First-principles data

Mg₂La₂Sb₂P (space group I4/mmm, tetragonal) by r2SCAN-L (remark: doubtful: it includes the strain energy of another functional's geometry) => formation enthalpy -1.0 eV atom⁻¹
Mg₆NiMnO₈ (space group P4/mmm, tetragonal) by r2SCAN+U => formation enthalpy -2.7 eV atom⁻¹
NaLaCdF6 (space group P3) by DFT (r2SCAN) => formation enthalpy -3.5 eV atom⁻¹
InGeSe (space group R-3m, rhombohedral) by DFT (r2SCAN) => formation enthalpy -0.4 eV atom⁻¹
La₅CSe₄ (space group I4, tetragonal) by DFT (r2SCAN) => formation enthalpy -1.9 eV atom⁻¹
HfTi2Zn3 (space group P-3m1) by DFT (r2SCAN) => formation enthalpy -0.2 eV atom⁻¹
Mn₀.₀₆₇Al₀.₉₃₃Sb (space group F-43m, cubic), random mixed crystal by r2SCAN+rVV10 => formation enthalpy -0.2 eV atom⁻¹
Rb2AuCl (space group P4/mmm) by hybrid DFT (HSE06) => formation enthalpy -1.1 eV atom⁻¹
VMnZn (space group I4mm, tetragonal) by MACE-MPA-0 (machine-learned potential) => formation enthalpy -0.1 eV atom⁻¹
Na₂LiYIn₂S₆ (space group C2/m, monoclinic) by DFT (r2SCAN) => formation enthalpy -1.4 eV atom⁻¹
CaPdRuSiGe (space group C2221) by rMS-RPBEl => formation enthalpy -0.7 eV atom⁻¹
CeSCl (space group P2₁/c, monoclinic) by r2SCAN+rVV10 => formation enthalpy -2.6 eV atom⁻¹